Calculated properties

crystal & symmetry & case & theory & average volume per atom [Å^3/atom] \\
\hline
KCrTeO$_{6}$ & P312 & under an applied pressure of 5 GPa & PBEsol & 13 \\